Simulation summary

We ran PBE0 on Rb<sub>2</sub>K<sub>2</sub>ZnCdPbSn (Cm) (superlattice period 2 + 2) and found that its calculated energy band gap is 1.13 eV.
We ran HSE06 on L10 CoPt ((001) biaxial strain, ε<sub>∥</sub> = -2.25%, ε<sub>⊥</sub> = 0) and found that its calculated energy band gap is 0.00 eV. In the lab, unstrained CoPt (phase not stated) shows a band gap of 0 eV (metallic, no gap).
When wolframite indium niobate is calculated with HSE06, the calculated energy band gap is 4.84 eV.
When V<sub>2</sub>MoGe<sub>2</sub> (P4/mbm) ((110) biaxial strain, ε<sub>∥</sub> = +2%, ε<sub>⊥</sub> = 0) is calculated with PBEsol, the calculated energy band gap is 0.00 eV.
We ran HSE06 on AgIn<sub>2</sub>S<sub>3</sub>Cl (R-3m) and found that its calculated energy band gap is 1.94 eV.
When HfNbCoSi2 (C2/m) (+3% biaxial strain in the (010) plane, other dimensions held) is calculated with HSE06, the calculated energy band gap is 0.00 eV.
When Mg<sub>4</sub>ZnCdO<sub>6</sub> (C2) (+2% [010] uniaxial strain, lateral dimensions fixed) is calculated with HSE06, the calculated energy band gap is 3.56 eV.
When RuIrAg<sub>3</sub>Al<sub>5</sub> (Cm) is calculated with HSE06, the calculated energy band gap is 0.00 eV.